DFT results

rhombohedral AlGeTe in R-3m; HSE06; calculated band-gap energy: 1.3 eV
tetragonal Mg3WRh4 in P4/mmm; r2SCAN; plasma frequency: 4.98 eV; rms electron group velocity at EF: 5.12 ×10⁵ m/s; interconnect figure of merit ρλ: 10.7 ×10⁻¹⁶ Ω m²; smallest intraband plasma frequency: 2.58 eV; maximum plasma frequency: 5.82 eV; best-axis ρλ: 7.94 ×10⁻¹⁶ Ω m²
orthorhombic YZn3As3 in Pnma; HSE06; calculated minimum direct band gap: 0.66 eV; calculated E_gap with SO coupling: 0.48 eV
orthorhombic Ca6In5Al in Cmmm; r2SCAN; zz component of the Al electric-field-gradient tensor in its principal axis system: -0.07 ×10²¹ V/m²; asymmetry parameter η of the Al EFG tensor: 0.51; magnitude of the Al quadrupole coupling constant: 0.260 MHz; highest NQR transition frequency for Al: 0.075 MHz
nickelblödite (Na2Ni(SO4)2·4H2O), (011) slab, a half-occupied layer of O termination above a half-occupied layer of O, a half-occupied layer of O and Na, from the bulk band edges; HSE06; conduction band minimum below the vacuum level: 2.4 eV
tetragonal Tl2SbBi in P-4m2; r2SCAN; bulk modulus: 34 GPa
orthorhombic AuGaTiS4 in Imma; r²SCAN+rVV10; magnetization M: 0.0 μB per atom
Cmcm ZrSi2(021) on Fm-3m Mg2Sn(111); r²SCAN+rVV10; shortest interatomic distance across the interface: 2.57 angstrom; interfacial dipole: 1.76 eV